We ran HSE06 on Rb3NaMn2Br9 in P-3m1 and found that its size of the largest magnetic moment inside any manganese atomic sphere is 4.30 μB. When RbCrGe$_{2}$Cl$_{8}$ in P$\bar{3}$, #147 is calculated with HSE06, the size of the largest magnetic moment inside any chromium atomic sphere is 2.75 μB. When Ce$_{2}$TaS$_{6}$ in P2$_{1}$/c, #14 is calculated with HSE06, the size of the largest magnetic moment inside any cerium atomic sphere is 0.83 μB and the size of the largest magnetic moment inside any sulfur atomic sphere is 0.14 μB. We ran HSE06 on RbUReO6 in Imm2 and found that its size of the largest magnetic moment inside any uranium atomic sphere is 0.93 μB and its size of the largest magnetic moment inside any rhenium atomic sphere is 0.35 μB. When Ca$_{4}$Mn$_{3}$AlO$_{10}$ in Pm, #6 is calculated with HSE06, the size of the largest magnetic moment inside any manganese atomic sphere is 3.28 μB. When Ni$_{5}$Cr(PO$_{4}$)$_{6}$ in R3, #146 is calculated with HSE06, the size of the largest magnetic moment inside any nickel atomic sphere is 1.84 μB, the size of the largest magnetic moment inside any chromium atomic sphere is 1.48 μB and the size of the largest magnetic moment inside any oxygen atomic sphere is 0.32 μB. We ran HSE06 on AgNi$_{2}$TeO$_{6}$ in P1, #1 and found that its size of the largest magnetic moment inside any nickel atomic sphere is 1.71 μB, its size of the largest magnetic moment inside any silver atomic sphere is 0.49 μB and its size of the largest magnetic moment inside any oxygen atomic sphere is 0.15 μB. When K$_{3}$VF$_{6}$ in C2/m, #12 is calculated with HSE06, the size of the largest magnetic moment inside any vanadium atomic sphere is 1.55 μB. When RbKFe$_{2}$Br$_{8}$ in P$\bar{1}$, #2 is calculated with HSE06, the size of the largest magnetic moment inside any iron atomic sphere is 3.93 μB and the size of the largest magnetic moment inside any bromine atomic sphere is 0.14 μB. We ran HSE06 on YFePoO$_{6}$ in P$\bar{3}$1c, #163 and found that its size of the largest magnetic moment inside any iron atomic sphere is 4.06 μB. When Li$_{3}$FeV(PO$_{4}$)$_{2}$(OH)$_{2}$ in P1, #1 is calculated with HSE06, the size of the largest magnetic moment inside any iron atomic sphere is 3.48 μB and the size of the largest magnetic moment inside any vanadium atomic sphere is 1.55 μB. When KMgUCl$_{6}$ in P$\bar{3}$1c, #163 is calculated with HSE06, the size of the largest magnetic moment inside any uranium atomic sphere is 2.72 μB. We ran HSE06 on Ba2Pt3SbO12 in R-3m and found that its size of the largest magnetic moment inside any platinum atomic sphere is 0.29 μB and its size of the largest magnetic moment inside any oxygen atomic sphere is 0.28 μB. We ran HSE06 on K$_{4}$CeHo$_{3}$O$_{8}$ in R$\bar{3}$m, #166 (remark: 4f moments left out) and found that its size of the largest magnetic moment inside any cerium atomic sphere is 0.92 μB. When NaCu2H3S2O10 in C2/m is calculated with HSE06, the size of the largest magnetic moment inside any copper atomic sphere is 0.78 μB. We ran HSE06 on BaMoF$_{7}$ in P2$_{1}$/m, #11 and found that its size of the largest magnetic moment inside any molybdenum atomic sphere is 0.55 μB. When Mn3In2Br8 in C2/m is calculated with HSE06, the size of the largest magnetic moment inside any manganese atomic sphere is 4.55 μB. We ran HSE06 on Cu$_{2}$Sn$_{2}$Cl$_{7}$ in C2/m, #12 and found that its size of the largest magnetic moment inside any copper atomic sphere is 0.35 μB and its size of the largest magnetic moment inside any chlorine atomic sphere is 0.11 μB. When MgV$_{2}$O$_{2}$(PO$_{4}$)$_{2}$ in P1, #1 is calculated with HSE06, the size of the largest magnetic moment inside any vanadium atomic sphere is 0.75 μB. When 4H-BaCrO3 in P63/mmc is calculated with HSE06, the size of the largest magnetic moment inside any chromium atomic sphere is 1.73 μB. We ran HSE06 on Cs$_{3}$RbOs$_{2}$O$_{8}$ in P$\bar{3}$m1, #164 and found that its size of the largest magnetic moment inside any osmium atomic sphere is 0.69 μB and its size of the largest magnetic moment inside any oxygen atomic sphere is 0.17 μB. When Cs$_{2}$Cu$_{2}$Br$_{5}$ in C2/m, #12 is calculated with HSE06, the size of the largest magnetic moment inside any copper atomic sphere is 0.29 μB. We ran HSE06 on Ca$_{2}$NiSbO$_{6}$ in P$\bar{1}$, #2 and found that its size of the largest magnetic moment inside any nickel atomic sphere is 0.97 μB. When ZnFeGe$_{2}$O$_{6}$ in C2/c, #15 is calculated with HSE06, the size of the largest magnetic moment inside any iron atomic sphere is 3.49 μB. When Rb$_{3}$BaMn$_{2}$F$_{9}$ in P$\bar{3}$m1, #164 is calculated with HSE06, the size of the largest magnetic moment inside any manganese atomic sphere is 4.23 μB. When tetragonal spinel Mn$_{2}$TiO$_{4}$ is calculated with HSE06, the size of the largest magnetic moment inside any manganese atomic sphere is 4.20 μB. As measured, it has an ordered moment of 4.8 μB (α, for Mn, Mn II and Mn III sites, neutron diffraction). When Sr$_{3}$Co$_{2}$O$_{4}$Cl$_{2}$ in I4/mmm, #139 is calculated with HSE06, the size of the largest magnetic moment inside any cobalt atomic sphere is 2.52 μB. We ran HSE06 on Ba$_{4}$CaCu$_{2}$Fe$_{4}$F$_{28}$ in C2, #5 and found that its size of the largest magnetic moment inside any iron atomic sphere is 4.08 μB and its size of the largest magnetic moment inside any fluorine atomic sphere is 0.14 μB.